MnNi7Bi2As2 (space group I4/mmm) by DFT (r2SCAN) → magnitude of m$_{s}$(Mn) with SOC 3.64 μ_B, total spin magnetization with SOC 4.25 μB per formula unit
C14H28CdN2O12S2 (space group P-1) by r2SCAN+rVV10 → principal EFG component V$_{zz}$ at the N site 2.35 ×10²¹ V/m², η of the EFG at N 0.17, modulus of the nitrogen nuclear quadrupole coupling e²Qq/h 1.16 MHz, position of the highest-frequency peak in the nitrogen NQR spectrum 0.920 MHz, principal EFG component V$_{zz}$ at the Cd site 7.62 ×10²¹ V/m², η of the EFG at Cd 0.07
KAlW$_{2}$O$_{8}$ (potassium aluminum double tungstate) (space group P$\bar{3}$m1, trigonal) by DFT (r2SCAN) → distance to the convex hull 11 meV per atom, atomisation energy per atom 6.15 eV/atom, mass per unit volume 4.96 g/cm³, formation energy with SOC -2.545 eV/atom
C16H19NO3 (space group P-1) by hybrid DFT (HSE06) → calculated VBM–CBM gap 4.81 eV